KFePuSe3 in P21/m was studied in r²SCAN+rVV10, where its net moment equals 0.00 μB per atom.

Within r²SCAN, Ti2ScP in Cmcm is found to have a quadrupole coupling size (Ti) of 10.2 MHz, a highest NQR line (Ti) of 2.08 MHz, a field gradient Vzz (P) of 1.21 ×10²¹ V/m² and a field gradient's asymmetry (P) of 0.85.

Within r²SCAN shifted to the HSE06 gap, NbTi8AlCa10Si10O50 in P-1 is found to have a refractive index at 589 nm (at 26° from a) of 1.90, a refractive index at 589 nm (at 21° from c) of 1.92 and a refractive index at 589 nm (at 3° from b) of 2.07.

Mg on Hf's site next to interstitial F in monoclinic HfO2 in P21/c was studied in HSE (remark: Mg_Hf–F_i can rearrange into a lower defect), where its metastable transition level above valence band (-2/-3) equals 2.00 eV and its metastable transition level below conduction band (-2/-3) equals 3.69 eV.

The (0 1 0) facet of MoV3 in Immm (12.8 Å slab) was studied in MACE-MPA-0 (machine-learned potential), where its surface energy equals 2.64 J/m².

Within a photodiode's simulation (drift-diffusion from r²SCAN and HSE06, with an input set by hand), ilmenite CdSnO3 in R-3 (wavelength: 405, thickness: 400, diameter: 20, bias: 0.8, gap: HSE06, bands: semilocal, shift: 0.08) (remark: with an input set by hand) is found to have a photodiode bandwidth of 5.63 GHz, a quantum efficiency at 405 nm of 6 %, a bandwidth-efficiency product of 0.34 GHz and a saturation current density of 2330.7 A/cm².

Within r²SCAN, the (310) surface of Ru3Ir7 in C2/m is found to have a work function of 5.06 eV.

The (1 0 1) facet of RhTa in P4/mmm (13.7 Å slab) was studied in HSE, where its density of states within about 0.2 eV of the Fermi level equals 0.515 states/eV per atom.

Ga2Al2As2O9 in Pbam (at 600 K) was studied in r²SCAN, where its frequency below which heat is carried (50%) equals 50 cm-1 and its frequency below which heat is carried (90%) equals 440 cm-1.

Within r²SCAN with HSE06 band edges, Cu(i) in Mg3Cs4H10 in Cmce (remark: further charges may be stable) is found to have a transition level above valence band (0/-1) of 3.55 eV and a transition level below conduction band (0/-1) of 0.72 eV.

Within HSE, Na2RbB6O10Br in Pnma is found to have a computed least direct gap of 6.39 eV, a computed band gap with spin-orbit coupling of 6.25 eV and a computed least direct gap with spin-orbit coupling of 6.25 eV.

Within r²SCAN, AgPdLa4 in P4/mcc is found to have an electrons per atom (filled shells, La 5d) of 2.2, a band centre from the Fermi level (filled shells, La 5d) of -1.20 eV, an electrons per atom (filled shells, La 4f) of 0.1, a band centre from the Fermi level (filled shells, La 4f) of -1.23 eV, an electrons per atom (filled shells, Pd 4d) of 9.2 and a band centre from the Fermi level (filled shells, Pd 4d) of -3.37 eV.

Zn2PtSrSi in I4mm was studied in optB88-vdW, where its energy of formation equals -0.59 eV per atom.

Pd3Ni in Pnnm was studied in r²SCAN, where its site moments (Ni) equals 1.20 μB.

Ba(K) in K3ErSi3O10H2 in Pnma (4c site (0.13, 0.25, 0.08), most favorable growth conditions for this defect) was studied in r²SCAN with HSE06 band edges, where its formation energy with Fermi level in mid gap equals 0.38 eV.

Within r²SCAN+rVV10, beta-Sn in I4_1/amd is found to have a shear modulus of 26 GPa and a Young's modulus of 68 GPa. Experiment gives it a shear modulus of 18.4 GPa (cast) and a Young's modulus of 55 GPa (298 K).